Calculated properties

Q: What does r2SCAN+rVV10 and r2SCAN give for chalcopyrite CuAlTe2?
A: The largest thickness-shear coupling k² is 0.0 %, the maximum e31,f is 0.03 C/m² and the largest piezoelectric energy harvesting (PEH) figure of merit is 0 GPa.

Task: estimate the r²SCAN result for Ru2SeS3 in P2_1, #4.
Answer: largest thickness-shear coupling k² 0.0 %, maximum e31,f 0.09 C/m² and largest piezoelectric energy harvesting (PEH) figure of merit 0.05 GPa